Q: What does r2SCAN+rVV10 with HSE06 band edges give for a Na(100) contact on BeO(10-10) (remark: this method failed a lab check: a barrier's change between two metals on one substrate)?
A: The n-SBH is 3.57 eV and the p-SBH is 6.02 eV.

Task: estimate the r2SCAN with HSE06 band edges result for the YSi/GaP(110) interface (remark: this method failed a lab check: a barrier's change between two contacts on one III–V crystal; this method failed a lab check: a barrier's change between two nitrides or other such compounds on Si or Ge).
Answer: n-SBH 1.20 eV and p-SBH 1.03 eV

Q: What does r2SCAN+rVV10 with HSE06 band edges give for a Ni2Si(001) contact on InGaSb2(112) [zincblende (110)] (remark: this method failed a lab check: a barrier's change between two metals on one substrate)?
A: The n-SBH is -0.109 eV and the p-SBH is 0.222 eV.

Task: estimate the r2SCAN+rVV10 with HSE06 band edges result for a Pd3B(010) contact on TiO2(110) [P42/mnm] (remark: this method failed a lab check: a barrier's change between two metals on one substrate).
Answer: n-SBH 0.50 eV and p-SBH 2.87 eV

Task: estimate the r2SCAN+rVV10 with HSE06 band edges result for P63/mmc Nb2AlC(0001) on Fm-3m MgO(100) (remark: this method failed a lab check: a barrier's change between two metals on one substrate).
Answer: n-SBH 2.68 eV and p-SBH 4.01 eV

Task: estimate the r2SCAN+rVV10 with HSE06 band edges result for a CuMnAs(100) contact on hexagonal BN(0001) (remark: this method failed a lab check: a barrier's change between two metals on one substrate).
Answer: n-SBH 2.43 eV and p-SBH 3.09 eV

Task: estimate the r2SCAN with HSE06 band edges result for the YGa2/O-terminated diamond(110) interface (remark: this method failed its lab check).
Answer: n-SBH 4.06 eV and p-SBH 1.23 eV

Q: What does r2SCAN+rVV10 with HSE06 band edges give for the ML MoSe2/In(001) interface (remark: this method failed a lab check: a barrier's change between two contacts, against spectra)?
A: The n-SBH is 0.54 eV and the p-SBH is 1.265 eV.

Q: What does r2SCAN+rVV10 with HSE06 band edges give for a WB2(0001) contact on InGaO3(0001) (remark: this method failed a lab check: a barrier's change between two metals on one substrate)?
A: The n-SBH is -0.18 eV and the p-SBH is 3.48 eV.

Task: estimate the r2SCAN+rVV10 with HSE06 band edges result for a Pt(111) contact on SiC2N4(111) (remark: this method failed a lab check: a barrier's change between two metals on one substrate).
Answer: n-SBH 3.42 eV and p-SBH 2.14 eV

Q: What does r2SCAN+rVV10 with HSE06 band edges give for a TiSe2(0001) contact on LaSb5O12(10-11) (remark: this method failed a lab check: a barrier's change between two metals on one substrate)?
A: The n-SBH is 3.30 eV and the p-SBH is 1.40 eV.

Q: What does r2SCAN with hybrid band edges give for a Si channel with an a-Si0.6Mg0.4O1.6 dielectric (remark: a learned potential made the glass; this method failed its lab check)?
A: The conduction-band offset ΔEc (Si0.6Mg0.4O1.6 relative to Si) is 2.216 eV and the valence-band offset ΔEv (hole barrier) is 4.671 eV.

Task: estimate the r2SCAN with HSE06 band edges result for the Sc3Si5/Si(001) interface (remark: this method failed its lab check).
Answer: n-SBH 0.04 eV and p-SBH 1.08 eV

Q: What does r2SCAN+rVV10 with HSE06 band edges give for a ZrC(100) contact on Ba3W2O9(11-20) (remark: this method failed a lab check: a barrier's change between two metals on one substrate)?
A: The n-SBH is 2.10 eV and the p-SBH is 2.82 eV.

Task: estimate the r2SCAN with HSE06 band edges result for the CaSi2/Cd2SeTe(001) interface (remark: this method failed its lab check).
Answer: n-SBH -0.33 eV and p-SBH 1.42 eV

Q: What does r2SCAN+rVV10 with HSE06 band edges give for Ta(110) deposited on Al-terminated LiAlO2(101) (γ-LiAlO2 type)?
A: The n-SBH is 2.60 eV.